According to SCAN, tetragonal Al2PtRh in P4/mmm has a density of states within about 0.2 eV of the Fermi level of 0.388 states/eV per atom and a mean Fermi velocity of 6.378 10⁵ m/s.